Computed values

Crystal, Symmetry, Theory, Total spin moment [μB per formula unit]
Ba7Al4Ge9, #42, r2SCAN meta-GGA, 0.00
Cs2K2PdTe2Cl2, #65, r2SCAN+rVV10, 0.00